First-principles data

BaZn(BO3)F (P-6) by r2SCAN meta-GGA (remark: signs depend on the cell's orientation) -> Pockels tensor component r11 -1.68 pm/V, Pockels tensor component r22 -1.04 pm/V
majindeite (Mg2Mo3O8) by r2SCAN+U -> average linear thermal expansivity at T = 300 K 5.8 ×10⁻⁶ K⁻¹, linear thermal expansivity α averaged over the range 300–1000 K 7.3 ×10⁻⁶ K⁻¹, direction-averaged linear thermal expansivity at 300 K from a full quasi-harmonic calculation 5.9 ×10⁻⁶ K⁻¹, average Gruneisen parameter at 300 K 1.09, isochoric temperature derivative of pressure at 300 K 2.9 MPa/K, relative volume increase due to zero-point motion 0.75 % of volume
ordered Sr0.5Ca0.5GeO3 (Pmma), m/n superlattice, m = 2, n = 2 by HSE06 hybrid DFT -> formation energy per atom -2.26 eV per atom
CdUO2(TeO3)2 (C2/m) by r2SCAN+rVV10 -> electron occupation of the 5s subshell per tellurium atom 1.4, occupied Te 5s band center relative to the valence band maximum -7.95 eV, electron occupation of the 5p subshell per tellurium atom 1.9, occupied Te 5p band center relative to the valence band maximum -4.01 eV, electron occupation of the 2p subshell per oxygen atom 4.8, occupied O 2p band center relative to the valence band maximum -2.59 eV
Mg3NF3 (Pm-3m) by HSE06 hybrid DFT -> theoretical Eg^dir 5.303 eV
(001)-oriented Ca4FeO5 surface (I4/m), 9.4-Å-thick slab by r2SCAN meta-GGA (remark: doubtful: the run may have ended in a false, metastable or unconverged electronic or spin state) -> CBM depth below vacuum 1.44 eV
LaMgGeSi (I41/amd) by r2SCAN meta-GGA -> unscreened free-carrier plasma energy ħω_p 3.09 eV, smallest principal value of unscreened ħω_p 2.17 eV, energy of the lowest-lying plasmon 14.36 eV, αs (opaque sample) 46 %, luminous transmittance T_lum for a 10 nm thin film 23 %, spectral extent of optical hyperbolicity 0.00 eV
La2Rh5Zn2Sn (P4/mbm) by r2SCAN meta-GGA -> volume 17.8 A^3/atom